Calculated properties

[r²SCAN] Hf₂AlC MAX phase [No. 194], (112̄0)-oriented surface, 4.9 Å thick: average nearest-neighbor distance ⟨dNN⟩ = 2.313 angstrom, slab thickness d between the centres of the outermost atoms = 3.093 angstrom, shortest interatomic distance = 2.139 angstrom
[r2SCAN shifted to the HSE06 gap+SOC] rhombohedral PbIn₂Br₆ [No. 146]: n∞ = 2.17, electronic contribution to the dielectric constant = 4.70, refractive index at 589 nm = 2.28, long-wavelength birefringence = 0.025, birefringence (λ = 589 nm) = 0.033, Abbe number = 12